Calculated properties

## oxide argyrodite Li6PO5Br, using the Li6PO5Cl cell parameters
HSE06 hybrid DFT results
computed smallest direct gap: 7.121 eV